GeSn2N4 in Pm
functional: PET-OMat-S (machine-learned potential)
unit cell volume: 213.8 Å³
number of formula units Z: 2

Li3CuV4O12 in C2
functional: DFT-r2SCAN
cell volume V (Z = 2): 516.4 Å³

MgAlGaSe2Te2 in C2
functional: DFT-PBEsol
unit cell volume (14 atoms): 397.1 Å³

VWAl in Cmcm
functional: DFT-PBEsol
cell volume V (12 atoms): 171.9 Å³

Fr4CuBr3 in Cmmm
functional: DFT-PBEsol
unit cell volume: 782.0 Å³
number of formula units Z: 2

In2Ga2Sb3P in R3m
functional: DFT-PBE
unit cell volume (hexagonal axes): 741.4 Å³
number of formula units Z: 3

Ca2Rh2SnSiN2 in P21/m
functional: DFT-r2SCAN
unit cell volume: 279.4 Å³
number of atoms in the cell: 16
volume per atom: 17.46 Å³

RbCsZnO2 in I4mm
functional: DFT (LDA)
volume of the unit cell: 233.9 Å³
number of formula units Z: 2

H2CoO2 in P-3m1
functional: rev-vdW-DF2
unit cell volume: 38.59 Å³
number of formula units Z: 1

In5AlAs3Sb3 in Amm2
functional: SevenNet-l3i5 (machine-learned potential)
unit cell volume: 634.5 Å³
number of formula units Z: 2

Mn2VO9 in P21
functional: r2SCAN+U+rVV10
cell volume V: 325.0 Å³
number of formula units Z: 2

Sb2Te3 in R-3m
functional: DFT (LDA)
unit-cell volume (hexagonal axes): 457.9 Å³
number of formula units Z: 3
volume per atom: 30.53 Å³

Sm2HfN3 in C2/m
functional: DFT-r2SCAN
cell volume: 343.0 Å³
number of formula units Z: 4

TiVSi2 in Pmmm
functional: PET-OMat-S (machine-learned potential)
unit cell volume: 55.23 Å³
number of atoms in the cell: 4

wolfram in Pm-3n
functional: DFT-PBEsol
conventional cell volume: 127.4 Å³
number of atoms in the cell: 8

PaOF3 in Cc
functional: r2SCAN+rVV10
cell volume (20 atoms): 256.4 Å³
volume per atom: 12.82 Å³

Sc8In2AlGa in Imm2
functional: PET-MAD-S 1.6 (machine-learned potential)
cell volume: 527.6 Å³
number of formula units Z: 2

Rb2PdF2Cl2 in Pmm2
functional: PET-MAD-S 1.6 (machine-learned potential)
volume of the unit cell: 177.6 Å³
number of atoms in the cell: 7

elemental silicon
functional: DFT-PBEsol
cell volume V (8 atoms): 160.4 Å³
volume per atom: 20.05 Å³

Zr4PtAg in P4/mmm
functional: SOGGA
unit cell volume (Z = 1): 119.5 Å³
volume per atom: 19.91 Å³

Zr3CdO in Cmcm
functional: DFT-r2SCAN
cell volume V: 364.4 Å³
number of atoms in the cell: 20

Ba6Pt5O15 in R32
functional: SevenNet-0 (machine-learned potential)
unit-cell volume (hexagonal axes, Z = 3): 1267 Å³

Tl4Ga4SSe7 in P3m1
functional: PBE+D3(BJ)
volume of the unit cell: 432.0 Å³
number of atoms in the cell: 16

Ba2Rh4Ga2AsP in Amm2
functional: DFT-HSE06
volume of the conventional unit cell: 416.8 Å³
number of atoms in the cell: 20